First-principles data

## Cr3Si-type Nb$_{3}$Sb
WC results
volume of the conventional unit cell: 143.7 Å³
number of atoms in the cell: 8

## cubic Ca$_{3}$Ga (#225)
revTPSS results
volume of the conventional unit cell (Z = 4): 480.6 Å³
volume per atom: 30.04 Å³

## tetragonal Cs$_{2}$PbCl$_{4}$Br$_{2}$ (#139)
DFT (LDA) results
volume of the conventional unit cell (Z = 2): 539.2 Å³

## monoclinic CsAgMnO$_{3}$ (#11)
r2SCAN+U results
volume of the conventional unit cell: 205.3 Å³
number of atoms in the cell: 12

## cubic Sr$_{2}$ZrSnO$_{6}$ (#225)
DFT-PBEsol results
volume of the conventional unit cell (40 atoms): 550.0 Å³
volume per atom: 13.75 Å³

## orthorhombic BeMg$_{2}$SeTe$_{2}$ (#44)
hybrid DFT (HSE06) results
volume of the conventional unit cell: 325.5 Å³
number of atoms in the cell: 12

## tetragonal CeCoNiP$_{2}$ (#129)
DFT (r2SCAN) results
volume of the conventional unit cell (10 atoms): 143.1 Å³

## cubic NaBa$_{4}$Sb$_{3}$O$_{12}$ (#229)
r2SCANh results
volume of the conventional unit cell (40 atoms): 566.4 Å³

## rhombohedral PbSi$_{6}$C$_{5}$Ge$_{2}$ (#160)
PET-OMAD-S (machine-learned potential) results
volume of the conventional unit cell (hexagonal axes): 590.5 Å³
number of atoms in the cell: 42
volume per atom: 14.06 Å³

## orthorhombic Sc$_{3}$MoC$_{4}$ (#71)
DFT (r2SCAN) results
volume of the conventional unit cell (Z = 2): 190.9 Å³

## hexagonal CaW$_{6}$O$_{18}$ (#191)
DFT-PBEsol results
volume of the conventional unit cell: 359.9 Å³
number of formula units Z: 1

## hexagonal InS (#194)
rev-vdW-DF2 results
volume of the conventional unit cell (Z = 4): 214.0 Å³

## tetragonal TaOs (#129)
DFT-PBE results
volume of the conventional unit cell: 65.28 Å³
number of formula units Z: 2
volume per atom: 16.32 Å³

## KMoP2Se7 (C2)
DFT (r2SCAN) results
volume of the conventional unit cell (22 atoms): 641.3 Å³

## triclinic Ga$_{5}$V$_{4}$O$_{16}$(PO$_{4}$)·H$_{2}$O (#1)
HSEsol results
volume of the conventional unit cell: 550.1 Å³
number of atoms in the cell: 33
volume per atom: 16.67 Å³

## hexagonal K$_{3}$BO$_{3}$ (#176)
DFT (LDA) results
volume of the conventional unit cell (Z = 2): 305.0 Å³

## orthorhombic Ti$_{3}$GeO (#63)
DFT (r2SCAN) results
volume of the conventional unit cell (Z = 4): 266.2 Å³

## monoclinic TiVO$_{4}$ (#11)
DFT-PBE results
volume of the conventional unit cell: 196.5 Å³
number of formula units Z: 2
volume per atom: 16.37 Å³

## ZrCrOF5 (Cmcm)
DFT-PBE results
volume of the conventional unit cell: 519.4 Å³
number of formula units Z: 4

## K2TeBr4 (I4/mmm)
r2SCAN+rVV10 results
volume of the conventional unit cell (14 atoms): 481.9 Å³

## cubic NaCuS (#216)
rSCAN results
volume of the conventional unit cell: 209.7 Å³
number of atoms in the cell: 12

## D03 Fe$_{3}$Al
DFT (r2SCAN) results
volume of the conventional unit cell (16 atoms): 193.6 Å³
volume per atom: 12.10 Å³

## orthorhombic AgSbTeS (#62)
vdW-DF3-opt2 results
volume of the conventional unit cell: 441.3 Å³
number of atoms in the cell: 16

## 6R-CaSi$_{2}$ (#166)
PET-OMat-S (machine-learned potential) results
volume of the conventional unit cell (hexagonal axes, Z = 6): 395.5 Å³

## monoclinic IrCoGeSi (#4)
DFT-PBE results
volume of the conventional unit cell: 104.5 Å³
number of formula units Z: 2
volume per atom: 13.06 Å³

## CsLuGaF7 (Amm2)
SevenNet-0 (machine-learned potential) results
volume of the conventional unit cell: 307.8 Å³
number of atoms in the cell: 20

## MgCu5S3Se3 (P3m1)
DFT (r2SCAN) results
volume of the conventional unit cell: 234.5 Å³
number of formula units Z: 1

## rhombohedral SnSi$_{4}$ (#166)
DFT (LDA) results
volume of the conventional unit cell (hexagonal axes): 658.8 Å³
number of atoms in the cell: 30
volume per atom: 21.96 Å³

## cubic CsCoCrCl$_{6}$ (#216)
r2SCAN+U results
volume of the conventional unit cell: 927.7 Å³
number of formula units Z: 4

## TlLaO2 (R-3m)
DFT (r2SCAN) results
volume of the conventional unit cell (hexagonal axes, 12 atoms): 231.5 Å³

## monoclinic Sr$_{2}$GaUO$_{6}$ (#14)
DFT (r2SCAN) results
volume of the conventional unit cell: 270.8 Å³
number of atoms in the cell: 20

## Ca2MoInN (P4/mmm)
PET-OMat-S (machine-learned potential) results
volume of the conventional unit cell: 101.5 Å³
number of formula units Z: 1